Calculations on MnCo₂Ni₈ (C2/m, monoclinic) with DFT-r2SCAN yield a convex hull distance ΔE_hull of 24 meV per atom, an energy of cohesion of 4.60 eV/atom, an electronic density of states at the Fermi level N(E_F) of 0.78 per eV per atom, a band-structure Sommerfeld coefficient γ_band of 20.2 mJ/(mol K²) and a density of 8.97 g/cc.
Calculations on LiBa₂B₅O₁₀ (P2₁/m, monoclinic) with DFT-r2SCAN yield an isochoric molar heat capacity at 50 K of 50 J/(mol K), an isochoric molar heat capacity at 100 K of 108 J/(mol K), an isochoric molar heat capacity at 200 K of 194 J/(mol K), an isochoric molar heat capacity at 298 K of 259 J/(mol K), an isochoric molar heat capacity at 600 K of 367 J/(mol K) and an isochoric molar heat capacity at 1000 K of 414 J/(mol K).
Calculations on Hf5Si4 (P41212) with DFT-r2SCAN yield a phonon entropy S_ph(50 K) of 23.4 J/(mol K), a phonon entropy S_ph(100 K) of 82.8 J/(mol K), a phonon entropy S_ph(200 K) of 188.1 J/(mol K), a phonon entropy S_ph(298 K) of 264.6 J/(mol K), a phonon entropy S_ph(600 K) of 412.2 J/(mol K) and a phonon entropy S_ph(1000 K) of 525.6 J/(mol K).
Calculations on YbNi₄Ga (Cmmm, orthorhombic) with DFT-r2SCAN yield an energy of cohesion of 4.30 eV/atom, an electronic density of states at the Fermi level N(E_F) of 1.18 per eV per atom, a band-structure Sommerfeld coefficient γ_band of 16.68 mJ/(mol K²), a density of 9.67 g/cc and a heat of formation with spin-orbit effects included of -0.406 eV/atom.
With DFT-r2SCAN, we obtain for CuAg₂Au₅ (I4/mmm, tetragonal) a convex hull distance ΔE_hull of 18 meV per atom, an energy of cohesion of 3.39 eV/atom, an electronic density of states at the Fermi level N(E_F) of 0.26 per eV per atom, a band-structure Sommerfeld coefficient γ_band of 4.88 mJ/(mol K²), a density of 15.66 g/cc and a heat of formation with spin-orbit effects included of -0.051 eV/atom.
With PBEsol+DMFT, we obtain for Fe₅Si₇ (I4mm, tetragonal) (-3% biaxial strain in the (001) plane) an electronic specific heat coefficient C_el/T of 47.48 mJ/(mol K²).
With DFT-r2SCAN, we obtain for Ag₂TiTeO₆ (R3, rhombohedral) a phonon entropy S_ph(50 K) of 33 J/(mol K), a phonon entropy S_ph(100 K) of 83 J/(mol K), a phonon entropy S_ph(200 K) of 169 J/(mol K), a phonon entropy S_ph(298 K) of 240 J/(mol K), a phonon entropy S_ph(600 K) of 391 J/(mol K) and a phonon entropy S_ph(1000 K) of 513 J/(mol K).
With PBEsol+DMFT, we obtain for CoRuP₂ (P2₁/m, monoclinic) an electronic specific heat coefficient C_el/T of 2.804 mJ/(mol K²).